| formula | symmetry | method | result |
|---|---|---|---|
| MgZrAu2Zn2 | P-3m1 | DFT (r2SCAN) | quadrupole coupling size (Zr) 20.1 MHz; highest NQR line (Zr) 6.02 MHz; field gradient Vzz (Zn) 9.07 ×10²¹ V/m²; field gradient's asymmetry (Zn) 0.00; quadrupole coupling size (Zn) 26.8 MHz; highest NQR line (Zn) 8.03 MHz |
| HfPdPtZn | I-4m2 | DFT (r2SCAN) | quadrupole coupling size (Pd) 35.1 MHz; highest NQR line (Pd) 10.5 MHz |
| orthorhombic AgSCN | Pnnm | DFT (r2SCAN) | quadrupole coupling size (N) 1.96 MHz; highest NQR line (N) 1.50 MHz; field gradient Vzz (S) 20.3 ×10²¹ V/m²; field gradient's asymmetry (S) 0.06; quadrupole coupling size (S) 34.0 MHz; highest NQR line (S) 17.0 MHz |
| La2PdN2 | I4/mmm | DFT (r2SCAN) | quadrupole coupling size (N) 1.40 MHz; highest NQR line (N) 1.05 MHz |
| Zr3NiPt2ZnIn2 | Amm2 | DFT (r2SCAN) | quadrupole coupling size (Zn) 1.77 MHz; highest NQR line (Zn) 0.478 MHz; field gradient Vzz (In) 5.87 ×10²¹ V/m²; field gradient's asymmetry (In) 0.87; quadrupole coupling size (In) 110 MHz; highest NQR line (In) 17.1 MHz |
| Mg4Zn2In | R-3m | DFT (r2SCAN) | quadrupole coupling size (In) 29.2 MHz; highest NQR line (In) 4.86 MHz |
| BaCaNi4Si2 | P-6m2 | DFT (r2SCAN) | quadrupole coupling size (Ca) 3.67 MHz; highest NQR line (Ca) 0.787 MHz; field gradient Vzz (Si) 5.36 ×10²¹ V/m²; field gradient's asymmetry (Si) 0.00 |
| Sc2VFe3 | P63/mmc | DFT (r2SCAN) | quadrupole coupling size (V) 7.04 MHz; highest NQR line (V) 1.51 MHz; field gradient Vzz (Fe) -4.94 ×10²¹ V/m²; field gradient's asymmetry (Fe) 0.37 |
| Ag2ZnGaS4 | I-4 | DFT (r2SCAN) | quadrupole coupling size (Ga) 0.686 MHz; highest NQR line (Ga) 0.343 MHz; field gradient Vzz (S) 5.23 ×10²¹ V/m²; field gradient's asymmetry (S) 0.22; quadrupole coupling size (S) 8.77 MHz; highest NQR line (S) 4.42 MHz |
| SrBiMn2O6 | Cm | r2SCAN+U | quadrupole coupling size (Bi) 228 MHz; highest NQR line (Bi) 37.6 MHz |
| Cs3BAs2 | C2/c | r2SCAN+rVV10 | quadrupole coupling size (As) 22.9 MHz; highest NQR line (As) 12.0 MHz |
| CuNiF5 | P-1 | r2SCAN+U | quadrupole coupling size (Ni) 19.7 MHz; highest NQR line (Ni) 10.8 MHz |